compound; space group; functional; result
Li2TiO3; Imm2; DFT-r2SCAN; "volume of the conventional unit cell (Z = 2) 103.9 Å³; volume per atom 8.660 Å³"
hexagonal BaPd5 intermetallic; #191; DFT (LDA); volume of the unit cell (6 atoms) 109.8 Å³